Computed values

U3Rh4Sn13 (space group #223) was studied in r2SCAN, where its abs(m_spin) on U (SOC) equals 2.55 μ_B. Ni5Pt2Cu2 (space group C2/m) was studied in r2SCAN, where its abs(m_spin) on Ni (SOC) equals 0.78 μ_B, its abs(m_spin) on Pt (SOC) equals 0.26 μ_B and its total spin moment M_spin with spin–orbit coupling (SOC) equals 4.11 μB per formula unit.